{"compound": "LiBaPO4", "space_group": "P31c", "method": "r2SCAN", "mean phonon frequency (Li) [cm-1]": 459, "mean phonon frequency (Ba) [cm-1]": 96, "mean phonon frequency (P) [cm-1]": 640, "mean phonon frequency (O) [cm-1]": 476}
{"compound": "B2 RuAl", "space_group": "Pm3̄m, no. 221", "method": "r2SCAN", "mean phonon frequency (Ru) [cm-1]": 176, "mean phonon frequency (Al) [cm-1]": 302}